Calculated properties

- Al4HfTa2 in #139: PBEsol (remark: doubtful: the average over energy may be far from the value at the Fermi level itself, and can even change the other way) density of states within about 0.2 eV of the Fermi level 0.326 states/eV per atom
- Cu3LaSi in #63: r2SCAN reflectance (450 nm) 42 %, reflectance (550 nm) 52 %, reflectance (633 nm) 65 %, reflectance (650 nm) 66 %